With r2SCAN, we obtain for La4MgAg5 [P4/mmm] a compression modulus of 54 GPa.
With r2SCAN, we obtain for Zr2Ti3Nb2 [C2/m] a compression modulus of 107 GPa.
Calculations on In3GaTe2Se2 [Cm] with PET-OMat-S+D3(BJ) (machine-learned potential) yield a compression modulus of 24 GPa.
Calculations on C10H10N6 [P-1] with r2SCAN+rVV10 yield a compression modulus of 11 GPa.
With PET-OMat-S (machine-learned potential), we obtain for La2PdPtGa2N2 [P-4m2] (superlattice, 1/1 stacking) a compression modulus of 113 GPa.
With SevenNet-l3i5+D3(BJ) (machine-learned potential), we obtain for BaSrZr2O6 [Pmm2] a compression modulus of 147 GPa.
With r2SCAN+rVV10, we obtain for CoIrSe3 [P21/c] a compression modulus of 141 GPa.
With r2SCAN, we obtain for Nb3W [Pmma] a compression modulus of 205 GPa.
With r2SCAN, we obtain for KPF6 [R-3] a compression modulus of 22 GPa. Measurements on KPF6 (phase not stated) find a bulk modulus of 15 GPa.
With r2SCAN, we obtain for Sr5Sn2Bi [I4/mcm] a compression modulus of 30 GPa.
Calculations on Ca3GaAlGe2 [Imm2] with r2SCAN yield a compression modulus of 52 GPa.
With r2SCAN+U, we obtain for Ca2ZrMoO6 [P-1] a compression modulus of 172 GPa.
With r2SCAN+U, we obtain for Zn2CoTeO6 [C2/c] a compression modulus of 132 GPa.
Calculations on Nb4InSnC2 [P-6m2] with PBEsol yield a compression modulus of 172 GPa.
With r2SCAN, we obtain for Hf2GaC [P63/mmc] a compression modulus of 150 GPa.
With r2SCAN+U, we obtain for KNa2CrO4 [I-42m] a compression modulus of 46 GPa.